compound & space group & case & functional & result \\
\hline
ZnGe₀.₇₅Sn₀.₂₅As₂ & I-42d & random substitutional alloy & r2SCAN+rVV10 & mean nearest-neighbor Sn–As bond distance 2.59 angstrom; mean nearest-neighbor Ge–As bond distance 2.44 angstrom \\
ScV0.25As0.75O4 & I41/amd & random alloy & r2SCAN & mean nearest-neighbor V–O bond distance 1.70 angstrom; mean nearest-neighbor As–O bond distance 1.68 angstrom \\